Calculated properties

* hexagonal CsLi₃Pt₆ (space group P6/m), (112̄1) facet: r2SCAN E_surf 0.9 J m-2
* trigonal nickel(IV) oxide (space group P3̄m1), (0001) facet, no spin: PBE E_surf 0.0 J m-2
* bcc elemental tantalum, (310) facet: r2SCAN E_surf 2.8 J m-2; vs lab value: Ta (bcc, Im-3m): mean surface energy 2.8 J/m²
* tetragonal SnGeO₄ (space group P4̄2₁m), (100) facet, 9.2 Å film: rigid-ion Morse (force field) E_surf 2.0 J m-2
* tetragonal Ti₂TaWN₂ (space group P4mm), (110) facet, 8.6 Å film: PBEsol E_surf 1.6 J m-2
* GeSi2N4 (space group P21/m), (010) surface, 7.4 Å film: revPBE+D3 (remark: doubtful: it includes the strain energy of another functional's geometry) E_surf 2.7 J m-2
* FeSi-type RuSi (space group P213), (001) surface, 9.3 Å film: r2SCAN E_surf 2.3 J m-2
* orthorhombic CaLa₂Pt₂ (space group Pmmn), (001) facet: r2SCAN+rVV10 E_surf 0.5 J m-2
* PtNiGe2 (space group Pmc21), (010) surface, 11.9 Å film: LDA E_surf 2.1 J m-2
* tetragonal Pt₃Si (space group I4/mcm), (110) facet: r2SCAN E_surf 1.7 J m-2
* monoclinic aluminum orthotantalate (space group C2/m), (110) facet, 7.2 Å film: PBE E_surf 0.8 J m-2
* rutile germanium oxide, (101) facet, 7.2 Å film: PET-MAD-S 1.6 (machine-learned potential) E_surf 1.7 J m-2
* SiC (space group P63/mmc), (10-10) surface, 9.9 Å film: PBEsol E_surf 3.3 J m-2; vs lab value: SiC (hexagonal, P63mc): mean surface energy 3 J/m²
* rhombohedral Ra₂Ba₂Pd₁₁Cd₂ (space group R3̄m), (0001) facet: r2SCAN E_surf 0.2 J m-2
* monoclinic La₂LuScO₆ (space group C2/m), (100) facet: r2SCAN E_surf 1.3 J m-2
* orthorhombic TaNiAs₂ (space group Pnma), (001) facet, no spin: r2SCAN E_surf 0.8 J m-2
* antiperovskite La₃SnN, (100) facet: r2SCAN+rVV10 E_surf 1.0 J m-2
* cubic PdTlPb (space group F4̄3m), (331) facet: r2SCAN+rVV10 E_surf 0.8 J m-2
* cubic NbTc₂Sb (space group Fm3̄m), (331) facet: r2SCAN+rVV10 E_surf 2.6 J m-2
* Cs2Pd3P2 (space group P-3m1), (0001) surface: r2SCAN+rVV10 E_surf 0.1 J m-2
* B19 AuCd (space group Pmma), (100) surface: r2SCAN E_surf 0.8 J m-2
* tetragonal dimolybdenum nitride (space group I4₁/amd), (105) facet: r2SCAN E_surf 2.4 J m-2
* orthorhombic PtSn₄ (space group Ccce), (001) facet, 9.6 Å film: PW91 (remark: doubtful: it includes the strain energy of another functional's geometry) E_surf 0.6 J m-2
* cubic ZrNi₄In (space group F4̄3m), (111) facet: r2SCAN E_surf 1.8 J m-2